Q: What does r2SCAN give for RhGe4P4 (space group P1)?
A: The interband ε2 averaged over 800–2500 nm is 11.